First-principles data

According to SCAN+rVV10, Cr₆FeNi₅ (space group Immm) (remark: doubtful: it includes the strain energy of another functional's geometry) has an E_form of 0.26 eV per atom.